Calculated properties

## SrCaY2Au4Zn4 (C2/m), -1.2% biaxial strain in the (001) plane
r2SCAN meta-GGA results
remark: without LO-TO splitting
top zone-centre optical mode: 192 cm^-1

## CoCrCl6 (C2)
r²SCAN+U+rVV10 results
theoretical band gap Eg: 1.97 eV

## Li2Tl2SiS6 (#9)
DFT (PBEsol) results
incompressibility: 26 GPa

## Zr2Ti2Zn (#65)
DFT-LDA results
average DOS within approximately ±0.2 eV of the Fermi level: 1.277 states/eV per atom